At the r2SCAN+rVV10 level, LaYS₃ (space group Pnma) (at 600 K) shows a phonon thermal conductivity of 0.75 W m⁻¹ K⁻¹, an isotopically pure κ_ph of 0.75 W m⁻¹ K⁻¹, a phonon thermal conductivity for a grain size of 100 nm of 0.70 W m⁻¹ K⁻¹, a lattice thermal diffusivity α_L of 0.46 mm²/s, an isochoric heat capacity per unit volume of 1.62 MJ/(m³ K) and a mode-heat-capacity-weighted average anharmonic linewidth as a percentage of frequency of 7.4.

According to r2SCAN+rVV10, chalcopyrite LiGaTe₂ (at 300 K) has a phonon thermal conductivity of 5.9 W m⁻¹ K⁻¹, an isotopically pure κ_ph of 6.1 W m⁻¹ K⁻¹, a phonon thermal conductivity for a grain size of 100 nm of 3.0 W m⁻¹ K⁻¹, a lattice thermal diffusivity α_L of 4.5 mm²/s, an isochoric heat capacity per unit volume of 1.31 MJ/(m³ K) and a mode-heat-capacity-weighted average anharmonic linewidth as a percentage of frequency of 1.0.

According to r2SCAN meta-GGA, Ag₂AlBSe₄ (space group I4̄) (at 300 K) has a lattice thermal conductivity (κ_l) along [100] of 0.81 W m⁻¹ K⁻¹, a lattice thermal conductivity along the b axis of 0.81 W m⁻¹ K⁻¹ and a κ_L along c of 0.61 W m⁻¹ K⁻¹.

According to r2SCAN+rVV10, ordered CaTe₀.₈Se₀.₂ (space group Immm) (at 600 K) has a phonon thermal conductivity of 3.3 W m⁻¹ K⁻¹, an isotopically pure κ_ph of 3.4 W m⁻¹ K⁻¹, a phonon thermal conductivity for a grain size of 100 nm of 2.2 W m⁻¹ K⁻¹, a lattice thermal diffusivity α_L of 2.5 mm²/s, an isochoric heat capacity per unit volume of 1.34 MJ/(m³ K) and a mode-heat-capacity-weighted average anharmonic linewidth as a percentage of frequency of 4.5.

According to r2SCAN meta-GGA, CaAlB3O7 (space group Cmme) (at 300 K) has a lattice thermal conductivity (κ_l) along [100] of 9.2 W m⁻¹ K⁻¹, a lattice thermal conductivity along the b axis of 11 W m⁻¹ K⁻¹ and a κ_L along c of 10 W m⁻¹ K⁻¹.

According to r2SCAN meta-GGA, CrN (space group P6₃/mmc) (at 300 K) has a lattice thermal conductivity (κ_l) along [100] of 78 W m⁻¹ K⁻¹, a lattice thermal conductivity along the b axis of 78 W m⁻¹ K⁻¹ and a κ_L along c of 86 W m⁻¹ K⁻¹. Experiment gives CrN (Fm-3m) a thermal conductivity of 12 W/(m K) (294 K, approximate value). Experiment gives CrN (cubic, Fm-3m) a thermal conductivity of 12 W/(m K).

According to r2SCAN+U, HoFeO3 (space group Pnma) (at 600 K) has a lattice thermal conductivity (κ_l) along [100] of 2.8 W m⁻¹ K⁻¹, a lattice thermal conductivity along the b axis of 2.7 W m⁻¹ K⁻¹ and a κ_L along c of 2.9 W m⁻¹ K⁻¹.

At the r2SCAN meta-GGA level, CaBe₂P₂ (space group P3̄m1) (at 300 K) shows a phonon thermal conductivity of 23 W m⁻¹ K⁻¹, an isotopically pure κ_ph of 24 W m⁻¹ K⁻¹, a phonon thermal conductivity for a grain size of 100 nm of 16 W m⁻¹ K⁻¹, a lattice thermal diffusivity α_L of 11 mm²/s, an isochoric heat capacity per unit volume of 2.10 MJ/(m³ K) and a mode-heat-capacity-weighted average anharmonic linewidth as a percentage of frequency of 0.68.

At the r2SCAN+rVV10 level, Mg₂CdSeS₂ (space group Cmc2₁) (at 300 K) shows a phonon thermal conductivity of 6.5 W m⁻¹ K⁻¹, an isotopically pure κ_ph of 6.6 W m⁻¹ K⁻¹, a phonon thermal conductivity for a grain size of 100 nm of 3.2 W m⁻¹ K⁻¹, a lattice thermal diffusivity α_L of 4.2 mm²/s, an isochoric heat capacity per unit volume of 1.54 MJ/(m³ K) and a mode-heat-capacity-weighted average anharmonic linewidth as a percentage of frequency of 1.2.

At the r2SCAN+U level, BaMnAsO₆ (space group P312) (at 600 K) (remark: metallic, and in good metals electrons carry most of the heat; the lattice part leaves out scattering by electrons, so may be too high) shows a phonon thermal conductivity of 2.3 W m⁻¹ K⁻¹, an isotopically pure κ_ph of 2.3 W m⁻¹ K⁻¹, a phonon thermal conductivity for a grain size of 100 nm of 2.0 W m⁻¹ K⁻¹, a lattice thermal diffusivity α_L of 0.82 mm²/s, an isochoric heat capacity per unit volume of 2.79 MJ/(m³ K) and a mode-heat-capacity-weighted average anharmonic linewidth as a percentage of frequency of 5.2.

According to r2SCAN meta-GGA, KNaV₂O₆ (space group C2/c) (at 300 K) has a phonon thermal conductivity of 1.9 W m⁻¹ K⁻¹, an isotopically pure κ_ph of 1.9 W m⁻¹ K⁻¹, a phonon thermal conductivity for a grain size of 100 nm of 1.7 W m⁻¹ K⁻¹, a lattice thermal diffusivity α_L of 0.88 mm²/s, an isochoric heat capacity per unit volume of 2.12 MJ/(m³ K) and a mode-heat-capacity-weighted average anharmonic linewidth as a percentage of frequency of 4.3.

At the r2SCAN meta-GGA level, SrMg₂V₂O₈ (space group I4₁cd) (at 300 K) shows a lattice thermal conductivity (κ_l) along [100] of 1.5 W m⁻¹ K⁻¹, a lattice thermal conductivity along the b axis of 1.5 W m⁻¹ K⁻¹ and a κ_L along c of 2.3 W m⁻¹ K⁻¹.

At the r2SCAN+U level, CrIrF6 (space group R-3) (at 300 K) shows a lattice thermal conductivity (κ_l) along [100] of 15 W m⁻¹ K⁻¹, a lattice thermal conductivity along the b axis of 15 W m⁻¹ K⁻¹ and a κ_L along c of 21 W m⁻¹ K⁻¹.

According to r2SCAN meta-GGA, InGa₂N₃ (space group Cc) (at 600 K) has a phonon thermal conductivity of 27 W m⁻¹ K⁻¹, an isotopically pure κ_ph of 28 W m⁻¹ K⁻¹, a phonon thermal conductivity for a grain size of 100 nm of 14 W m⁻¹ K⁻¹, a lattice thermal diffusivity α_L of 9.2 mm²/s, an isochoric heat capacity per unit volume of 3.00 MJ/(m³ K) and a mode-heat-capacity-weighted average anharmonic linewidth as a percentage of frequency of 0.63.

According to r2SCAN+U, Na₂Ti₃Cl₈ (space group C2/m) (at 300 K) has a lattice thermal conductivity (κ_l) along [100] of 1.8 W m⁻¹ K⁻¹, a lattice thermal conductivity along the b axis of 1.9 W m⁻¹ K⁻¹ and a κ_L along c of 1.5 W m⁻¹ K⁻¹.

According to r2SCAN meta-GGA, Cr₄SnSe₈ (space group F4̄3m) (at 300 K) (remark: metallic, and in good metals electrons carry most of the heat; the lattice part leaves out scattering by electrons, so may be too high) has a phonon thermal conductivity of 7.0 W m⁻¹ K⁻¹, an isotopically pure κ_ph of 7.1 W m⁻¹ K⁻¹, a phonon thermal conductivity for a grain size of 100 nm of 3.4 W m⁻¹ K⁻¹, a lattice thermal diffusivity α_L of 4.2 mm²/s, an isochoric heat capacity per unit volume of 1.66 MJ/(m³ K) and a mode-heat-capacity-weighted average anharmonic linewidth as a percentage of frequency of 0.84.

According to r2SCAN meta-GGA, Ca₂CuZn₂As₃ (space group P6₃/mmc) (at 300 K) has a phonon thermal conductivity of 3.8 W m⁻¹ K⁻¹, an isotopically pure κ_ph of 3.9 W m⁻¹ K⁻¹, a phonon thermal conductivity for a grain size of 100 nm of 2.6 W m⁻¹ K⁻¹, a lattice thermal diffusivity α_L of 2.0 mm²/s, an isochoric heat capacity per unit volume of 1.93 MJ/(m³ K) and a mode-heat-capacity-weighted average anharmonic linewidth as a percentage of frequency of 1.7.

At the r2SCAN meta-GGA level, Mg₂GeS₄ (space group Pnma) (at 300 K) shows a lattice thermal conductivity (κ_l) along [100] of 2.9 W m⁻¹ K⁻¹, a lattice thermal conductivity along the b axis of 4.1 W m⁻¹ K⁻¹ and a κ_L along c of 5.5 W m⁻¹ K⁻¹.

At the r2SCAN+rVV10 level, ordered Ba₀.₅Ca₀.₅S (space group R3̄m) (at 300 K) shows a phonon thermal conductivity of 5.0 W m⁻¹ K⁻¹, an isotopically pure κ_ph of 5.0 W m⁻¹ K⁻¹, a phonon thermal conductivity for a grain size of 100 nm of 3.4 W m⁻¹ K⁻¹, a lattice thermal diffusivity α_L of 3.5 mm²/s, an isochoric heat capacity per unit volume of 1.42 MJ/(m³ K) and a mode-heat-capacity-weighted average anharmonic linewidth as a percentage of frequency of 1.6.

At the r2SCAN meta-GGA level, LiCrS₂ (space group P3̄m1) (at 300 K) shows a lattice thermal conductivity (κ_l) along [100] of 14 W m⁻¹ K⁻¹, a lattice thermal conductivity along the b axis of 14 W m⁻¹ K⁻¹ and a κ_L along c of 2.7 W m⁻¹ K⁻¹.

At the r2SCAN meta-GGA level, Sc₂Te (space group Pnma) (at 600 K) (remark: metallic, and in good metals electrons carry most of the heat; the lattice part leaves out scattering by electrons, so may be too high) shows a phonon thermal conductivity of 1.2 W m⁻¹ K⁻¹, an isotopically pure κ_ph of 1.2 W m⁻¹ K⁻¹, a phonon thermal conductivity for a grain size of 100 nm of 0.99 W m⁻¹ K⁻¹, a lattice thermal diffusivity α_L of 0.68 mm²/s, an isochoric heat capacity per unit volume of 1.72 MJ/(m³ K) and a mode-heat-capacity-weighted average anharmonic linewidth as a percentage of frequency of 2.9.

According to r2SCAN meta-GGA, Eu₂GeOsO₈ (space group C2) (at 300 K) has a lattice thermal conductivity (κ_l) along [100] of 4.3 W m⁻¹ K⁻¹, a lattice thermal conductivity along the b axis of 3.0 W m⁻¹ K⁻¹ and a κ_L along c of 4.4 W m⁻¹ K⁻¹.

At the r2SCAN+rVV10 level, GaGeAsS (space group P3m1) (at 600 K) shows a phonon thermal conductivity of 9.1 W m⁻¹ K⁻¹, an isotopically pure κ_ph of 9.3 W m⁻¹ K⁻¹, a phonon thermal conductivity for a grain size of 100 nm of 5.9 W m⁻¹ K⁻¹, a lattice thermal diffusivity α_L of 5.2 mm²/s, an isochoric heat capacity per unit volume of 1.75 MJ/(m³ K) and a mode-heat-capacity-weighted average anharmonic linewidth as a percentage of frequency of 1.5.

According to r2SCAN meta-GGA, Zn₃B₇O₁₃F boracite (at 600 K) has a phonon thermal conductivity of 3.5 W m⁻¹ K⁻¹, an isotopically pure κ_ph of 3.6 W m⁻¹ K⁻¹, a phonon thermal conductivity for a grain size of 100 nm of 2.9 W m⁻¹ K⁻¹, a lattice thermal diffusivity α_L of 0.96 mm²/s, an isochoric heat capacity per unit volume of 3.68 MJ/(m³ K) and a mode-heat-capacity-weighted average anharmonic linewidth as a percentage of frequency of 3.2.